Simulation summary

We ran DFT (r2SCAN) on Cd5ZnSe6(10-10) (P31m) (t_film = 12.8 Å) and found that its VBM depth below vacuum is 6.00 eV. We ran r2SCAN+rVV10 on the (110) surface of chalcopyrite AgGaSe2 (I-42d) (ending in Se over AgGa, from the bulk band edges) and found that its VBM depth below vacuum is 5.66 eV. When the (010) surface of NaCuZr2F11 (P-1) (ending in half a plane of CuF2 over F, from the bulk band edges) is calculated with DFT (r2SCAN), the VBM depth below vacuum is 7.72 eV. When BaAs2(001) (Pc) (As-terminated, with As and BaAs beneath, from the bulk band edges) is calculated with hybrid DFT (HSE06), the VBM depth below vacuum is 3.94 eV.